{"compound": "dithorium oxide phosphate (Th2O(PO4)2)", "space_group": "No. 64", "system": "N on the O site, on the 16g position, fractional coordinates 0.17, 0.18, 0.42", "method": "r2SCAN with HSE06 band edges", "number of singly occupied orbitals in the +3 charge state": 0.00, "number of singly occupied orbitals in the +2 charge state": 1, "number of singly occupied orbitals in the +1 charge state": 0.00, "number of singly occupied orbitals in the 0 charge state": 1, "number of singly occupied orbitals in the -1 charge state": 0.00}
{"compound": "Bi2Se3O10", "space_group": "No. 15", "system": "As on the O site (site 4 of 5), sublattice concentration 1/20", "method": "N12", "remark": "doubtful: it includes the strain energy of another functional's geometry", "ΔE_sub [eV]": 3.8}
{"compound": "Ce2Cu2O2TeSe", "space_group": "P4mm", "method": "r2SCAN", "⟨q_Bader⟩(Ce) [e]": 2.00, "⟨q_Bader⟩(Cu) [e]": 0.29, "⟨q_Bader⟩(O) [e]": -1.33, "⟨q_Bader⟩(Te) [e]": -0.89, "⟨q_Bader⟩(Se) [e]": -1.02}
{"compound": "Al3GaBP5", "space_group": "No. 160", "method": "HSE06", "E_form [eV per atom]": -0.5}
{"compound": "Ta3N5", "space_group": "Cmcm", "system": "As on Ta's site, site 8f at 0 0.13 0.56", "method": "HSE06", "(4+/3+) transition level above the valence band [eV]": 0.75, "(4+/3+) transition level below the conduction band [eV]": 1.49}
{"compound": "LiSiB6", "space_group": "Cmce", "method": "r2SCAN", "one-dimensional rms displacement of Li atoms at 298 K [Å]": 0.137, "one-dimensional rms displacement of Si atoms at 298 K [Å]": 0.053, "one-dimensional rms displacement of B atoms at 298 K [Å]": 0.060}
{"compound": "Ga12RhU4", "space_group": "No. 229", "method": "r2SCAN", "theoretical band gap with SOC [eV]": 0.00}
{"compound": "PdNi2", "space_group": "No. 139", "method": "r2SCAN", "magnetic moment [μB/atom]": 0.6}